First-principles data

CsTaB2O6 (No. 38) by r2SCAN → magnetic moment 0.00 μB/atom
tungsten(IV) selenide, atomically thin sheet, bilayer, 180° twist, Se on top of W by LDA → binding energy of the two layers 0.217 J/m²
GaAs alloyed with 40% GaP, co-doped with 10^18.7 cm⁻³ Be and 10^18 cm⁻³ N and grown at 850 °C with an anion share of 0.7 by VASP (PBEsol) (remark: in holes, at the solubility limit) → log10 of the doping limit per cm³ 12.83
Ta3Ru2Al (No. 123) by MACE-MPA-0 (machine-learned potential) → lowest optical phonon at the zone centre (negative if imaginary) 66.61 cm⁻¹